DFT results

[PBEsol] PtCu2Zn3 (space group P4/mmm): lowest ω_opt(Γ) (< 0 if imaginary) = 77.26 cm-1
[HSE06] MgZnSe₂ (space group Pmn2₁, orthorhombic), (100)-oriented surface, film thickness 8.2 Å: E_vac − E_CBM = 3.30 eV
[r2SCAN] K₂ThSi₃O₉ (space group P6₃/m, hexagonal): distance to the convex hull = 0.0 meV/atom, cohesive energy (E_coh) = 6.26 eV/atom, crystallographic density Dx = 3.80 g/cm3, energy of formation including the spin-orbit interaction = -3.110 eV/atom
[r2SCAN] MgRhP (space group P6̄2m, hexagonal): imaginary dielectric function ε2 (interband only) at 0.5 eV = 13, imaginary dielectric function ε2 (interband only) at 0.75 eV = 7.8, imaginary dielectric function ε2 (interband only) at 1 eV = 11, imaginary dielectric function ε2 (interband only) at 1.25 eV = 16, imaginary dielectric function ε2 (interband only) at 1.5 eV = 18, imaginary dielectric function ε2 (interband only) at 2 eV = 14